DFT results

AgY3Mg2 (space group P4/mmm)
functional: HSE06
formation energy: -0.21 eV/atom

TaSmNaKO5 (100) surface (space group P4/nmm), d_slab = 8.5 Å
functional: r²SCAN
magnetic moment: 0.56 μB/atom

InNb6Si (space group Pm-3)
functional: r²SCAN
shear modulus: 57.8 GPa
Young's modulus: 156 GPa
Poisson ratio: 0.35
density: 8.24 g/cm³
hydrostatic bulk modulus: 173 GPa
universal anisotropy index: 0.53

MoCr2YO6 (space group R3)
functional: HSE06
computed band gap: 2.50 eV